First-principles data

At the r²SCAN+U level, rhombohedral Cl₁₈In₂Nb₆V in R3̄ shows a centroid of the In-projected phonon DOS of 28 cm-1, a centroid of the Nb-projected phonon DOS of 212 cm-1, a centroid of the V-projected phonon DOS of 172 cm-1 and a centroid of the Cl-projected phonon DOS of 199 cm-1.

According to r2SCAN, tetragonal Pt₄VZn₃ in P4/mmm has a net magnetization of 0.00 μ_B/atom.

At the r²SCAN+rVV10 level, Cu2BrCl3 in C2/m shows an energy above the convex hull of 8 meV/atom, a cohesion energy of 2.98 eV per atom and a volumetric mass density of 3.93 g/cm^3.

According to vdW-DF-cx, monoclinic GeSi₃Ti₃Zr in Pm has a D(E) averaged from about 0.2 eV below to about 0.2 eV above E_F of 0.379 states/eV per atom.

At the r²SCAN+U level, tetragonal Cl₂Fe₂O₄Sr₃ in I4/mmm shows a calculated a_V (lowest direct gap) of 0.10 eV, a normalized volume derivative of the magnetic moment, (V/M)(dM/dV) of 0.05 and a bulk modulus (K) of 66.3 GPa.

At the r2SCAN level, tetragonal MnMoRh₁₄ in P4/mmm shows a volume per atom of 13.8 Å³/atom.

At the r2SCAN level, monoclinic AsRh₂Sn in P2₁/m shows an EFG tensor eigenvalue V_zz for Sn of -7.45 ×10²¹ V/m², a η of the EFG at Sn of 0.54, an EFG tensor eigenvalue V_zz for As of 8.49 ×10²¹ V/m², a η of the EFG at As of 0.74, an As quadrupolar coupling constant C_Q (absolute value) of 63.8 MHz and a highest NQR transition frequency for As of 34.7 MHz.

At the HSE06 level, tetragonal AlV₂ in I4/mmm (using the Nb₂Al cell parameters) shows a C13 of 30.50 GPa, a C33 of 117.2 GPa, a C44 of 70.14 GPa, a Hill-averaged Poisson ratio of 0.122, a polycrystalline longitudinal sound velocity of 5.424 km/s and a transverse elastic wave velocity in the polycrystal of 3.559 km/s.